First-principles data

[r²SCAN] AuBe5-type ZrNi5 (F-43m): volumetric mass density = 8.70 g cm⁻³, ΔE vs. competing phases = 0 meV per atom, atomisation energy per atom = 5.13 eV atom⁻¹, density of states at the Fermi energy = 0.68 per eV per atom
[r²SCAN+rVV10] Ag2Al2Te3Se (C2): volumetric mass density = 5.30 g cm⁻³, ΔE vs. competing phases = 15 meV per atom, atomisation energy per atom = 3.47 eV atom⁻¹